Simulation summary

Q: What does r2SCAN give for Sn2AuCs2 [Cmcm]?
A: The unit cell volume is 910.2 Å³ and the number of atoms in the cell is 20.

Task: estimate the optB88-vdW result for LaZn [Imma].
Answer: unit-cell volume 209.6 Å³ and number of atoms in the cell 8

Q: What does r2SCAN give for Zr6FeAl2H10 [P-62c]?
A: The cell volume (38 atoms) is 405.1 Å³.

Q: What does r2SCAN give for Ba3RaO4 [Pm-3m]?
A: The conventional cell volume (Z = 1) is 175.0 Å³.

Task: estimate the PET-MAD-S 1.6 (machine-learned potential) result for CuRbSe [P6_3/mmc].
Answer: cell volume (6 atoms) 157.1 Å³

Task: estimate the PBE result for In2Ga2P3As [Cm].
Answer: volume of the unit cell 390.8 Å³, number of formula units Z 2 and volume per atom 24.43 Å³

Q: What does rVV10 give for La2CCl2 [P-3m1]?
A: The unit cell volume (5 atoms) is 131.3 Å³ and the volume per atom is 26.25 Å³.

Task: estimate the r2SCAN result for Hf2ZrTiN4 [P3m1].
Answer: cell volume 89.78 Å³, number of formula units Z 1 and volume per atom 11.22 Å³

Task: estimate the r2SCAN result for AgY2 [Pnma].
Answer: unit cell volume (Z = 4) 325.7 Å³

Task: estimate the r2SCAN result for CoPtO2 delafossite.
Answer: unit-cell volume (hexagonal axes, 12 atoms) 123.3 Å³ and volume per atom 10.28 Å³

Task: estimate the PBEsol result for NbVSe5 [Pnma].
Answer: unit-cell volume (Z = 4) 885.1 Å³

Q: What does r2SCAN+U give for Mn3K2F8 [C2/m]?
A: The unit cell volume (Z = 2) is 430.6 Å³.

Q: What does LDA give for double perovskite MoCoBa2O6?
A: The unit-cell volume (40 atoms) is 498.8 Å³.

Task: estimate the PBEsol result for germanium monosulfide (GeS) [R3m].
Answer: cell volume (hexagonal axes) 115.0 Å³, number of atoms in the cell 6 and volume per atom 19.17 Å³

Task: estimate the r2SCAN result for TiZr2ScN4 [P2/m].
Answer: cell volume (8 atoms) 89.92 Å³ and volume per atom 11.24 Å³

Task: estimate the r2SCAN result for NaBa3CuTe4 [R3m].
Answer: unit cell volume (hexagonal axes) 1030 Å³ and number of atoms in the cell 27

Q: What does PBEsol give for Cd3MgSe4 [R3m]?
A: The unit-cell volume (hexagonal axes) is 663.0 Å³ and the number of formula units Z is 3.

Q: What does AM05 give for AlLu2CaO [P4/mmm]?
A: The cell volume is 98.26 Å³ and the number of atoms in the cell is 5.

Task: estimate the HSE06 result for HfZrMo2Si2 [Pmn21].
Answer: unit cell volume 198.2 Å³, number of formula units Z 2 and volume per atom 16.51 Å³

Task: estimate the r2SCAN result for GaNiPd [P4/nmm].
Answer: unit-cell volume (Z = 2) 80.18 Å³ and volume per atom 13.36 Å³

Task: estimate the PET-OMat-S (machine-learned potential) result for In4Cu4AgPd3 [P3m1].
Answer: volume of the unit cell 197.3 Å³, number of atoms in the cell 12 and volume per atom 16.44 Å³

Q: What does r2SCAN give for ErPd2Pb [Fm-3m]?
A: The conventional cell volume is 314.1 Å³ and the number of formula units Z is 4.

Q: What does SevenNet-l3i5 (machine-learned potential) give for ZrNi2Si2 [I4/mmm]?
A: The unit-cell volume is 138.1 Å³ and the number of atoms in the cell is 10.

Q: What does PBE give for VCaSi2 [Pnma]?
A: The cell volume V is 293.0 Å³ and the number of formula units Z is 4.